First-principles data

crystal  symmetry  method  lowest optical phonon at the zone centre (negative if imaginary) [cm⁻¹]
Au5Cu4Ga2  C2/m  PET-OMat-S (machine-learned potential)  32.03